We ran r2SCAN+rVV10 on OsNaCl6 in P4_2/m, tetragonal and found that its mean Bader basin volume (Na) is 9.4 Å³, its mean Bader basin volume (Os) is 12.9 Å³ and its mean Bader basin volume (Cl) is 29.2 Å³.

We ran rVV10 on a neutral Te self-interstitial in Mo3TaSe4Te4 in P1, triclinic (cell size N_atoms = 24) (remark: doubtful: the cells may differ in a second way, such as a distortion that only some of them made, so their differences needn't come from the stated change) and found that its density of states within about 0.4 eV of the Fermi level is 0.272 states/eV per atom.